First-principles data

formula & space group & case & method & remark & result \\
\hline
PdLa$_{2}$Te & Cmcm & - & r2SCAN+rVV10 & - & elastic tensor component C$_{11}$ 90.5 GPa; elastic tensor component C$_{12}$ 43.4 GPa; elastic tensor component C$_{13}$ 56.0 GPa; elastic tensor component C$_{22}$ 102 GPa; elastic tensor component C$_{23}$ 46.1 GPa; elastic tensor component C$_{33}$ 87.8 GPa \\
ZnPt$_{9}$Ti$_{2}$ & P4/mmm & - & r²SCAN & - & L* 84; CIE 1976 a* coordinate -2; yellowness (b*) 1; CIE 1976 a,b chroma 3 \\
bismuth sulfide & C2/m & n-type carriers & r2SCAN with spin–orbit coupling & The undoped crystal's own electrons and holes change the coefficient by 10 μV/K or more up to 10¹⁸ per cm³ at 600 K and up to 10¹⁹ at 900 K, and the second set's often at heavier doping and lower temperature too. Those values hang on the gap, and on giving electrons and holes the same relaxation time. r2SCAN usually makes a gap too narrow. HSE06 gives these bands a gap of 0.62 eV & S (600 K, doping 1e+18 cm⁻³) -316 μV/K; S (600 K, doping 1e+19 cm⁻³) -252 μV/K; S (600 K, doping 1e+20 cm⁻³) -103 μV/K \\
Al$_{2}$Au$_{4}$Zr & Pnma & - & r²SCAN & - & ⟨q$_{Bader}$⟩(Zr) 1.75 e; ⟨q$_{Bader}$⟩(Au) -1.40 e; ⟨q$_{Bader}$⟩(Al) 1.92 e \\
Al$_{3}$PdLa$_{2}$ & R$\bar{3}$m & - & r²SCAN & - & ⟨q$_{Bader}$⟩(La) 1.14 e; ⟨q$_{Bader}$⟩(Pd) -1.64 e; ⟨q$_{Bader}$⟩(Al) -0.21 e \\
NOClF$_{4}$ & I4cm & at p = 1.5 GPa & rVV10 & without LO-TO splitting & top zone-centre optical mode 2147 cm-1 \\
Ga$_{2}$ZnGeN$_{4}$ & I$\bar{4}$2m & Al replacing Zn & HSE06 & - & E(+/0) - E$_{VBM}$ 2.96 eV; donor ionization energy (+/0) 0.03 eV \\
In$_{2}$Zn$_{9}$Y & R$\bar{3}$m & - & r²SCAN & - & dip position in the reflection spectrum 580 nm; reflectivity at the dip 73 % \\
YbCO$_{3}$ & Pmmn & - & HSE06 & - & computed band-gap energy 3.29 eV \\
AcLiO$_{2}$ & Cmcm & - & r²SCAN & - & computed lowest direct bandgap 3.32 eV; computed SOC-corrected band gap 3.12 eV \\
Rb2K2BeP2 & R-3m & - & HSE06 & - & cell volume per atom 34.4 A^3/atom \\
Sn$_{4}$NiY$_{2}$ & Amm2 & - & r²SCAN & - & Drude plasma frequency 3.98 eV; rms Fermi velocity ⟨v_F²⟩^(1/2) 6.33 ×10⁵ m/s; ρ·λ 20.8 ×10⁻¹⁶ Ω m²; lowest plasma frequency ω$_{p}$ 2.88 eV; maximum plasma frequency 4.60 eV; ρ × λ (best axis) 15.9 ×10⁻¹⁶ Ω m² \\
Fe$_{2}$Se$_{3}$S & Pm & - & r²SCAN & - & density of states effective mass for electrons 2.6 mₑ; N$_{C}$ (300 K) 1.1e+20 per cm³; splitting between the lowest and second-lowest conduction bands 0.02 eV; hole effective mass 0.91 mₑ; hole DOS mass m$_{dh}$ 1.4 mₑ; hole effective density of states (Nv) at room temperature 4.1e+19 per cm³ \\
cesium tungstate & Pnma & - & r²SCAN & - & isochoric specific heat capacity (298 K) 0.278 J g⁻¹ K⁻¹ \\
Sn$_{3}$SiS$_{4}$Se$_{4}$ & P2/m & +1.5% (100) biaxial strain, out-of-plane dimension fixed & HSE06+D3 & - & computed min. direct gap 1.759 eV; strain energy 5.186 meV atom⁻¹; average in-plane normal stress (+ tensile, − compressive) 2.274 GPa \\
OsNdO$_{4}$ & Pna2$_{1}$ & - & r²SCAN & - & Curie temperature (Tc) without the contribution of 4f moments 299 K; magnetic ordering temperature in the mean-field approximation with 4f moments omitted 744 K; Curie–Weiss temperature excluding 4f moments -702 K; magnon bandwidth 174 meV \\
La2Zr2O7 & C2/m & holes & HSE06 with spin–orbit coupling & - & S (600 K, doping 1e+18 cm⁻³) 779 μV/K; S (600 K, doping 1e+19 cm⁻³) 581 μV/K; S (600 K, doping 1e+20 cm⁻³) 383 μV/K; S (600 K, doping 1e+21 cm⁻³) 190 μV/K \\
NbTaAu$_{2}$Ag$_{4}$Se$_{8}$ & P$\bar{4}$m2 & - & GGA-PBEsol & - & elastic modulus C$_{33}$ 69.01 GPa; elastic modulus C$_{44}$ 10.47 GPa; max. Γ phonon freq. (computed cell) 279.7 cm-1; Poisson's ratio ν$_{H}$ in the Hill approximation 0.292; polycrystalline longitudinal elastic wave velocity v$_{l}$ 2.707 km s⁻¹; transverse acoustic velocity v$_{T}$ in polycrystalline form 1.466 km s⁻¹ \\
NpAuNa$_{2}$O$_{6}$ & C2/m & - & r²SCAN & - & formation energy -1.90 eV atom⁻¹ \\
Cd$_{2}$Cu$_{2}$Sr$_{3}$Sb$_{4}$ & P$\bar{3}$m1 & - & r2SCAN+rVV10 & - & number of electrons in occupied 5p states per Sb atom 4.7; occupied Sb 5p band center relative to the valence band maximum -2.78 eV \\
Ca$_{2}$Sr$_{3}$Ge$_{2}$N$_{6}$ & C2/c & - & HSE06 & - & formation energy -0.71 eV atom⁻¹ \\
Ti$_{3}$LiCs$_{2}$F$_{12}$ & R$\bar{3}$m & - & r2SCAN+U & - & magnetic moment on the titanium atom 0.69 Bohr magnetons \\
CuGe2P3 & Imm2 & - & r²SCAN & - & Drude plasma frequency 0.63 eV; rms Fermi velocity ⟨v_F²⟩^(1/2) 3.06 ×10⁵ m/s; ρ·λ 415 ×10⁻¹⁶ Ω m²; lowest plasma frequency ω$_{p}$ 0.37 eV; maximum plasma frequency 0.88 eV; ρ × λ (best axis) 225 ×10⁻¹⁶ Ω m² \\
ZnLaPO & P4/nmm & - & r2SCAN with spin–orbit coupling & The undoped crystal's own electrons and holes change the coefficient by 10 μV/K or more up to 10¹⁸ per cm³ at 900 K, and the second set's often at heavier doping and lower temperature too. Those values hang on the gap, and on giving electrons and holes the same relaxation time. r2SCAN usually makes a gap too narrow. HSE06 gives these bands a gap of 1.40 eV & ratio of electrical conductivity to relaxation time at 600 K without doping 0.0011 ×10¹⁸ per Ω m s; ratio of electrical conductivity to relaxation time at 900 K without doping 0.035 ×10¹⁸ per Ω m s \\